First-principles data

At the MACE-MPA-0 (machine-learned potential) level, NiCo₂ in Fd3̄m (at the lattice parameters of RhCo₂) shows a longitudinal speed of sound in a polycrystal of 5.398 km/s, a transverse speed of sound in a polycrystal of 2.847 km/s and an elastic Debye temperature of 411.4 K.
At the DFT-r2SCAN level, Mn3PtNi4 in Cmmm shows a longitudinal speed of sound in a polycrystal of 5.219 km/s, a transverse speed of sound in a polycrystal of 2.715 km/s and an elastic Debye temperature of 390.5 K.
According to MACE-MPA-0 (machine-learned potential), C15 TaCo2 in Fd-3m has a longitudinal speed of sound in a polycrystal of 5.162 km/s, a transverse speed of sound in a polycrystal of 2.458 km/s and an elastic Debye temperature of 352.4 K.
At the DFT-PBEsol level, InGaAl₂P₂SbAs in Cm shows a longitudinal speed of sound in a polycrystal of 5.050 km/s, a transverse speed of sound in a polycrystal of 2.760 km/s and an elastic Debye temperature of 317.1 K.
According to DFT-PBEsol, Na3LaAc2Te6 in C2/m has a longitudinal speed of sound in a polycrystal of 2.909 km/s, a transverse speed of sound in a polycrystal of 1.646 km/s and an elastic Debye temperature of 166.8 K.